First-principles data

According to GGA-PBEsol, silica (SiO₂) [I4₁/amd] (-0.5% strain applied along the [100] axis) has an energy relative to the unstrained cell of 0.179 meV/atom and a uniaxial stress, positive in tension of -0.568 GPa. According to r2SCAN+rVV10 with HSE06 band edges, interstitial O in 2H-WSe2 [P63/mmc] (in the growth that favours it most) (remark: further charges may be stable) has a formation energy with Fermi level at valence band top (charge 0) of 2.18 eV and a formation energy with Fermi level at valence band top (charge -2) of 5.78 eV. At the r²SCAN level, Cu₇Si₂ [P3̄m1] shows an elastic constant (C11) of 273 GPa, an elastic constant (C12) of 129 GPa, an elastic constant (C13) of 90.7 GPa, an elastic constant (C33) of 287 GPa, an elastic constant (C44) of 31.8 GPa and an elastic constant (C14) of -49.0 GPa. According to r²SCAN, ordered Ti₃In₀.₅Al₀.₅ [P6̄m2] has an electrons per atom (filled shells, Al 3p) of 2.7 and a band centre from the Fermi level (filled shells, Al 3p) of -2.24 eV. At the r2SCAN+rVV10 with HSE06 band edges level, InGaN₂(100) [wurtzite (11-20)] on top of AgAuF₄(100) shows a valence offset (film less substrate) of 0.13 eV and a conduction offset (film less substrate) of -0.58 eV. At the r²SCAN level, Cu₅Pd₅Y₂ [Pmmm] shows a nearest neighbours (Cu–Cu) of 2.44 Å, a nearest neighbours (Pd–Cu) of 2.52 Å and a nearest neighbours (Y–Cu) of 2.95 Å. According to MACE-MPA-0 (machine-learned potential), MgO₆Sc₂Zr [R3] has a bulk modulus of 153 GPa. At the r²SCAN level, arsenic pentoxide (As₂O₅) [P2₁2₁2₁] (at a temperature of 600 K) shows a frequency below which heat is carried in 100 nm grains (50%) of 99 cm-1 and a frequency below which heat is carried in 100 nm grains (90%) of 278 cm-1.